beryllium sulfide (space group R3m, rhombohedral), lithium dopant on a beryllium site | r2SCAN, against HSE06's band edges | E_A − E_V of the dopant: 0.56 eV | ionisation energy of the defect's deepest level with respect to the closer band edge: 0.56 eV